Zn3In2Te6 (space group R3, No. 146) was studied in HSE06+D3, where its cell volume V (hexagonal axes) equals 1000 Å³ and its number of atoms in the cell equals 33.
Sc6Ir3RuTl2 (space group I4mm, No. 107) was studied in DFT (r2SCAN), where its volume of the conventional unit cell (Z = 2) equals 449.9 Å³.
MnAlSi (space group Fdd2, No. 43) was studied in DFT (r2SCAN), where its volume of the unit cell equals 285.8 Å³ and its number of formula units Z equals 8.
Within DFT (PBEsol), ZrSn2GeO8 (space group Pm) is found to have a volume of the unit cell (12 atoms) of 140.0 Å³.
Within r²SCAN+rVV10, AlTaO4 (space group C2/m, No. 12) is found to have a conventional cell volume of 280.3 Å³, a number of atoms in the cell of 24 and a volume per atom of 11.68 Å³.
Within DFT (PBE), TlSe (space group I4/mcm, No. 140) is found to have a volume of the unit cell of 492.0 Å³ and a number of formula units Z of 8.
TiNi (space group P31m, No. 157) was studied in DFT (r2SCAN), where its unit cell volume (18 atoms) equals 239.8 Å³ and its volume per atom equals 13.32 Å³.
rock-salt CaTe (space group Fm-3m, No. 225) was studied in r²SCAN+rVV10, where its unit cell volume (8 atoms) equals 255.8 Å³.
Within rev-vdW-DF2, MnCoSb3 (space group Cmmm, No. 65) is found to have a volume of the unit cell (Z = 4) of 418.9 Å³.
Within r²SCAN+D3(BJ)-ATM, WPt3Zn2 (space group P4/mmm, No. 123) is found to have a unit cell volume of 86.89 Å³ and a number of atoms in the cell of 6.
Within rVV10, delafossite LaCuO2 (space group R-3m) is found to have a cell volume V (hexagonal axes, 12 atoms) of 222.8 Å³.
Within CHGNet 0.3.0 (machine-learned potential), ScTaV2Re2 (space group Imm2) is found to have a cell volume V of 195.6 Å³ and a number of formula units Z of 2.
GaSb2O4Br (space group P4/mmm) was studied in MACE-MPA-0 (machine-learned potential), where its conventional cell volume (Z = 1) equals 122.3 Å³.
LaPt (space group Cmcm, No. 63) was studied in vdW-DF3-opt2, where its volume of the conventional unit cell equals 199.0 Å³ and its number of formula units Z equals 4.
Within DFT (r2SCAN), RuSi3 (space group I4/mmm, No. 139) is found to have a volume of the unit cell (16 atoms) of 263.7 Å³.
Hf3Co2Ge3 (space group Cmcm, No. 63) was studied in SevenNet-0 (machine-learned potential), where its cell volume V (Z = 4) equals 514.5 Å³ and its volume per atom equals 16.08 Å³.
Li3Zn4GaAl2Si10S10 (space group Cm, No. 8) was studied in r²SCAN+rVV10, where its unit-cell volume (Z = 4) equals 2372 Å³.
BaHfPd2Sb2 (space group P-3m1, No. 164) was studied in MS-PBEl, where its volume of the unit cell equals 147.3 Å³, its number of atoms in the cell equals 6 and its volume per atom equals 24.55 Å³.
Within r²SCAN+rVV10, Zn3Sn3P4 (space group P-421m, No. 113) is found to have a unit cell volume of 1846 Å³, a number of atoms in the cell of 80 and a volume per atom of 23.08 Å³.
PdPtSe2 (space group P42/m, No. 84) was studied in DFT (r2SCAN), where its volume of the conventional unit cell (16 atoms) equals 320.5 Å³.
cinnabar-type HgTe was studied in BLYP, where its volume of the unit cell (6 atoms) equals 215.8 Å³.
Within r²SCAN+rVV10, CsHg3SbO6 (space group R-3, No. 148) is found to have a unit cell volume (hexagonal axes) of 740.5 Å³ and a number of atoms in the cell of 33.
ZrGeO4 (space group P-4m2, No. 115) was studied in revPBE, where its volume of the conventional unit cell equals 67.23 Å³ and its number of atoms in the cell equals 6.
Hf4CuAlN2 (space group P-6m2) was studied in DFT (r2SCAN), where its unit cell volume (Z = 1) equals 122.2 Å³.